Compound	Symmetry	Case	Method	Mean surface energy [J/m²]	Mean tensile surface stress averaged over directions [N/m]
Zn2Sn2Sb3P	C2	(110) surface, ending in half a plane of Zn over Sb and, on the other side, ending in half a plane of Zn over Sb and Sn	r2SCAN+rVV10	0.76	1.1
Pd2CeAs2(1 0 1) slab	I4/mmm, No. 139	Ce termination above Pd and, on the other side, Pd termination above As	r²SCAN	0.97	1.5